formula	symmetry	functional	result
GaLa2Rh2	C2/c, monoclinic	r2SCAN	g(EF) 0.45 per eV per atom
AuBBaK2O3	P63/mmc, hexagonal	r2SCAN	volume 22.7 Å³/atom
SrLa2SnO	P4/mmm	r2SCAN+rVV10	average interband ε₂ between 800 and 2500 nm 18
Co4TiZn	F-43m, cubic	r2SCAN	site-projected magnetic moment of Ti -0.76 μ_B; site-projected magnetic moment of Co 1.74 μ_B; site-projected magnetic moment of Zn -0.04 μ_B